Computed values

Task: estimate the r2SCAN+U result for Na₂VOF₄ in C2/c.
Answer: net spin moment 0.1 μB/atom

Q: What does r2SCAN give for CaPt₂Si₂ in P4/nmm?
A: The net spin moment is 0.0 μB/atom.

Task: estimate the r2SCAN result for CoAg₃Au₃In₅ in P3m1 (remark: doubtful: the run may have ended in a false, metastable or unconverged electronic or spin state).
Answer: net spin moment 0.2 μB/atom

Task: estimate the r2SCAN result for Gd3NbO7 in P-1.
Answer: net spin moment 0.0 μB/atom

Task: estimate the r2SCAN result for TlFe₂Cl₆ in P3̄1m (remark: the magnetic order is undecided).
Answer: net spin moment 0.0 μB/atom

Task: estimate the r2SCAN result for Hf₄Se in P2/c.
Answer: net spin moment 0.0 μB/atom

Q: What does r2SCAN give for Ti₄CrGe₃ in I4/mcm?
A: The net spin moment is 0.0 μB/atom.

Q: What does r2SCAN give for Lu₅Te₇ in C2/m?
A: The net spin moment is 0.0 μB/atom.

Q: What does r2SCAN give for PdTe5 in P2/m?
A: The net spin moment is 0.0 μB/atom.

Task: estimate the r2SCAN+U result for Sr₃CaMn₂Ti₂O₁₂ in Cmm2.
Answer: net spin moment 0.1 μB/atom

Task: estimate the HSE06 result for GdCo₂Ge₂ in I4/mmm (remark: not the ground state; doubtful: the cell isn't fully relaxed).
Answer: net spin moment 2.0 μB/atom

Q: What does r2SCAN+rVV10 give for anti-Ruddlesden-Popper Ca₄Sb₂O in I4/mmm?
A: The net spin moment is 0.0 μB/atom.

Task: estimate the r2SCAN result for Ni₃AlSn in P2₁/c.
Answer: net spin moment 0.0 μB/atom

Task: estimate the r2SCAN result for a (111) film of Hf2Co6B (about 9 Å thick (on the ordered crystal's own axes), with Ni for the outermost Co).
Answer: net spin moment 0.2 μB/atom

Task: estimate the r2SCAN+U result for NiTeO₄ in P2₁/c.
Answer: net spin moment 0.0 μB/atom

Q: What does r2SCAN give for Na₂Sc₂RhO₆ in C2/m?
A: The net spin moment is 0.0 μB/atom.

Task: estimate the r2SCAN+rVV10 result for Rb₂PaAt₆ in Fm3̄m.
Answer: net spin moment 0.0 μB/atom

Q: What does r2SCAN give for V3Fe5 in R32 (remark: doubtful)?
A: The net spin moment is 0.8 μB/atom.

Task: estimate the r2SCAN+rVV10 result for RbBa₂PCl₂ in P6₃/mmc.
Answer: net spin moment 0.0 μB/atom

Task: estimate the PBEsol result for Sc₃SiO in Pm3̄m.
Answer: net spin moment 0.0 μB/atom

Task: estimate the r2SCAN result for Sc₇In₃ in Immm (remark: the magnetic order is undecided).
Answer: net spin moment 0.4 μB/atom

Q: What does r2SCAN give for V₃CoN in Cmcm?
A: The net spin moment is 0.0 μB/atom.

Task: estimate the HSEsol result for Hg₃CdGa₂S₂Cl₆ in P1̄.
Answer: net spin moment 0.0 μB/atom

Q: What does r2SCAN give for MnIr₃ in Pmmn?
A: The net spin moment is 0.0 μB/atom.

Task: estimate the PBEsol+SOC result for the (110) face of Y₂RuCo in Fm3̄m (7.1 Å thin film).
Answer: net spin moment 0.2 μB/atom

Q: What does r2SCAN+U+rVV10 give for Na₆TiBr₈ in R3̄m?
A: The net spin moment is 0.1 μB/atom.

Task: estimate the r2SCAN+U+rVV10 result for MoH₂Br₆ in P1̄.
Answer: net spin moment 0.2 μB/atom

Task: estimate the r2SCAN result for RuOF₂ in P6/mmm.
Answer: net spin moment 0.0 μB/atom

Task: estimate the HISS result for MnPt5 in Cmmm.
Answer: net spin moment 1.1 μB/atom

Q: What does r2SCAN give for Fe6Zn2C in P4/mmm?
A: The net spin moment is 1.6 μB/atom.

Task: estimate the r2SCAN+U result for Mg₂MnVO₆ in P1.
Answer: net spin moment 0.4 μB/atom

Q: What does r2SCAN give for Zn₂Si₃O₈ in P4₃32?
A: The net spin moment is 0.0 μB/atom.